DFT results

Q: What does r2SCAN with spin–orbit coupling give for La₃As₅O₁₂ [I-43m]?
A: The hole-band spin splitting is 0.00 meV and the spin splitting of the conduction band is 0.00 meV.

Task: estimate the r2SCAN with spin–orbit coupling result for K₃InW₂O₉ [P-3m1].
Answer: hole-band spin splitting 0.00 meV, valence-band spin-splitting strength αv 0.00 eV Å, CB split-off energy 0.45 eV, spin splitting of the conduction band 0.00 meV and spin-splitting strength α in the conduction band 0.00 eV Å

Task: estimate the r2SCAN with spin–orbit coupling result for K2ZrAs2O6 [P-3m1].
Answer: hole-band spin splitting 0.00 meV, valence-band spin-splitting strength αv 0.00 eV Å, spin splitting of the conduction band 0.00 meV and spin-splitting strength α in the conduction band 0.00 eV Å

Task: estimate the r2SCAN with spin–orbit coupling result for TlIn₃F₁₀ [Pmma].
Answer: hole-band spin splitting 0.00 meV, valence-band spin-splitting strength αv 0.00 eV Å, spin splitting of the conduction band 0.00 meV and spin-splitting strength α in the conduction band 0.00 eV Å

Q: What does r2SCAN with spin–orbit coupling give for Sr(PF6)Cl [R3m]?
A: The hole-band spin splitting is 0.00 meV and the spin splitting of the conduction band is 0.00 meV.

Q: What does r2SCAN with spin–orbit coupling give for beta-copper monoiodide [P-3m1]?
A: The hole-band spin splitting is 0.00 meV, the valence-band spin-splitting strength αv is 0.00 eV Å, the spin splitting of the conduction band is 0.00 meV and the spin-splitting strength α in the conduction band is 0.00 eV Å.

Q: What does r2SCAN with spin–orbit coupling give for MnC5O5I [Cmcm]?
A: The hole-band spin splitting is 0.00 meV, the valence-band spin-splitting strength αv is 0.00 eV Å, the spin splitting of the conduction band is 0.00 meV and the spin-splitting strength α in the conduction band is 0.00 eV Å.

Q: What does r2SCAN with spin–orbit coupling give for C₁₄H₆BiClN₂O₄ [P-1]?
A: The hole-band spin splitting is 0.00 meV, the valence-band spin-splitting strength αv is 0.00 eV Å, the spin splitting of the conduction band is 0.00 meV and the spin-splitting strength α in the conduction band is 0.00 eV Å.

Task: estimate the r2SCAN with spin–orbit coupling result for InGa2N3 [Cc].
Answer: hole-band spin splitting 0.00 meV, valence-band spin-splitting strength αv 0.08 eV Å and spin splitting of the conduction band 0.00 meV

Task: estimate the r2SCAN with spin–orbit coupling result for K₃YBi₂Se₆ [C2/m].
Answer: hole-band spin splitting 0.00 meV, valence-band spin-splitting strength αv 0.00 eV Å, spin splitting of the conduction band 0.00 meV and spin-splitting strength α in the conduction band 0.00 eV Å

Q: What does r2SCAN with spin–orbit coupling give for Ga2Te2S [Cc]?
A: The hole-band spin splitting is 0.00 meV, the valence-band spin-splitting strength αv is 0.20 eV Å, the spin splitting of the conduction band is 25 meV and the spin-splitting strength α in the conduction band is 0.47 eV Å.

Q: What does r2SCAN with spin–orbit coupling give for Ba₄TeSe₂S [Imma]?
A: The hole-band spin splitting is 0.00 meV, the valence-band spin-splitting strength αv is 0.00 eV Å, the spin splitting of the conduction band is 0.00 meV and the spin-splitting strength α in the conduction band is 0.00 eV Å.